A Cl dopant on an O site in columbite O₂Ti (under the most favorable growth conditions for the defect) was studied in r2SCAN with HSE06 band edges (remark: further charges may be stable), where its formation energy at the VBM for charge state +1 equals -1.42 eV and its formation energy at the VBM for charge state 0 equals 2.30 eV. Al on the Y site in Al₄O₁₅Sr₆Y₂ (C2) (under the most favorable growth conditions for the defect) was studied in r2SCAN with HSE06 band edges (remark: further charges may be stable), where its formation energy at the VBM for charge state 0 equals 1.22 eV, its formation energy at the VBM for charge state -1 equals 6.78 eV and its formation energy at the VBM for charge state -2 equals 11.98 eV. Within r2SCAN with HSE06 band edges, the La vacancy in La₅NO₂S₄ (C2/m) (4i site, fractional coordinates 0.27, 0, 0.21, growth regime where this defect forms most readily) (remark: further charges may be stable) is found to have a formation energy at the VBM for charge state +1 of 5.52 eV, a formation energy at the VBM for charge state -1 of 6.36 eV and a formation energy at the VBM for charge state -3 of 7.35 eV. Within r2SCAN with HSE06 band edges, a Ni dopant on an Y site in xenotime O₄PY (under the most favorable growth conditions for the defect) is found to have a formation energy at the VBM for charge state +1 of 2.46 eV, a formation energy at the VBM for charge state 0 of 2.99 eV, a formation energy at the VBM for charge state -1 of 4.20 eV, a formation energy at the VBM for charge state -2 of 9.74 eV and a formation energy at the VBM for charge state -3 of 16.97 eV. A F dopant on an O site in O₈Pb₂Ti₃ (C2/m) (8j site at (0.09, 0.23, 0.89), most favorable growth conditions for the defect) was studied in r2SCAN+rVV10 with HSE06 band edges (remark: further charges may be stable), where its formation energy at the VBM for charge state +1 equals -1.63 eV. H in an interstitial position in CdMgSe₂ (P3m1) (under the most favorable growth conditions for the defect) was studied in r2SCAN+rVV10 with HSE06 band edges, where its formation energy at the VBM for charge state +1 equals 0.41 eV, its formation energy at the VBM for charge state 0 equals 2.72 eV and its formation energy at the VBM for charge state -1 equals 3.62 eV. Within r2SCAN with HSE06 band edges, a C dopant on an O site in GeNa₄O₄ (P-1) (2i site, fractional coordinates 0.35, 0.85, 0.93, growth regime where this defect forms most readily) is found to have a formation energy at the VBM for charge state -2 of 12.60 eV. A Co dopant on a Mg site in MgS₄Sc₂ thiospinel (under the most favorable growth conditions for the defect) was studied in r2SCAN with HSE06 band edges, where its formation energy at the VBM for charge state +3 equals 0.51 eV, its formation energy at the VBM for charge state +2 equals -0.06 eV, its formation energy at the VBM for charge state +1 equals -0.10 eV, its formation energy at the VBM for charge state 0 equals 0.22 eV and its formation energy at the VBM for charge state -1 equals 2.55 eV. A Pr dopant on an In site in InScSe₂ (R3m) (under the most favorable growth conditions for the defect) was studied in r2SCAN+rVV10 with HSE06 band edges (remark: further charges may be stable), where its formation energy at the VBM for charge state +2 equals 1.24 eV and its formation energy at the VBM for charge state 0 equals 1.28 eV. Within r2SCAN with HSE06 band edges, F on O's site in Hf3SiO8 (I-42m) (site 8i at 0.19 0.19 0.16, in the growth that favours it most) (remark: further charges may be stable) is found to have a formation energy at the VBM for charge state +1 of -3.68 eV and a formation energy at the VBM for charge state 0 of 1.75 eV. A N dopant on an O site in BaO₃Zr (I4/mcm) (4a site (0, 0, 0.25), most favorable growth conditions for the defect) was studied in r2SCAN with HSE06 band edges, where its formation energy at the VBM for charge state +3 equals -2.23 eV, its formation energy at the VBM for charge state 0 equals 1.89 eV and its formation energy at the VBM for charge state -1 equals 3.78 eV. Within r2SCAN+rVV10 with HSE06 band edges, K vacancy in K3Al2As3 (P21/m) (site 2e at 0.36 0.25 0.93, in the growth that favours it most) (remark: further charges may be stable) is found to have a formation energy at the VBM for charge state 0 of 0.76 eV and a formation energy at the VBM for charge state -1 of 0.95 eV. A Cl dopant on an O site in HfO₄Ti (P-1) (2i site, fractional coordinates 0.22, 0.08, 0.88, growth regime where this defect forms most readily) was studied in r2SCAN with HSE06 band edges (remark: further charges may be stable), where its formation energy at the VBM for charge state +1 equals -1.91 eV and its formation energy at the VBM for charge state 0 equals 2.08 eV. A N dopant on a S site in CdCu₂S₂Se₂Si (C2) (under the most favorable growth conditions for the defect) was studied in r2SCAN with HSE06 band edges (remark: further charges may be stable), where its formation energy at the VBM for charge state 0 equals 2.90 eV and its formation energy at the VBM for charge state -1 equals 3.47 eV. A Sn dopant on an In site in AsInS₃ (Cmc2₁) (under the most favorable growth conditions for the defect) was studied in r2SCAN+rVV10 with HSE06 band edges, where its formation energy at the VBM for charge state +1 equals -0.45 eV, its formation energy at the VBM for charge state 0 equals 0.75 eV and its formation energy at the VBM for charge state -1 equals 1.49 eV. Within r2SCAN with HSE06 band edges, a Mg dopant on a La site in Ag₂La₂O₂SeTe (P4mm) (1b lattice site, (x, y, z) = (0.5, 0.5, 0.6), growth limit where this defect forms most easily) is found to have a formation energy at the VBM for charge state 0 of 1.85 eV and a formation energy at the VBM for charge state -1 of 1.88 eV.